First-principles data

crystal & symmetry & functional & result \\
\hline
In$_2$SeBr$_2$Cl$_2$ & Fmmm, #69 & B1WC & cell volume 871.3 Å³; number of formula units Z 4 \\
YInCu & I4mm, #107 & optB88-vdW & cell volume (6 atoms) 128.5 Å³ \\
21R-SiC & R3m, #160 & non-SCC DFTB (tight binding) & cell volume (hexagonal axes) 442.7 Å³; number of atoms in the cell 42; volume per atom 10.54 Å³ \\
NbMoSe4 & Cm & r2SCAN+D3(BJ) & cell volume 252.8 Å³; number of formula units Z 2 \\
GaB$_2$N$_2$P & I$\bar{4}$m2, #119 & r2SCAN meta-GGA & cell volume 115.7 Å³; number of atoms in the cell 12 \\
Lu$_3$In$_2$Ga$_7$O$_{18}$ & Cm, #8 & r2SCAN meta-GGA & cell volume (60 atoms) 738.0 Å³ \\
SrIrIn$_2$ & Cmcm, #63 & r2SCAN+rVV10 & cell volume (Z = 4) 380.6 Å³ \\
beta′-NbRu & - & revPBE & cell volume 32.50 Å³; number of formula units Z 1 \\